Compound & Space group & Theory & Magnetic moment [Bohr magnetons per atom] \\
\hline
Ir₂Li₅Sn & Pn3̄m & r2SCAN & 0.00 \\
CsCuS & Cmcm & r2SCAN+rVV10 & 0.00 \\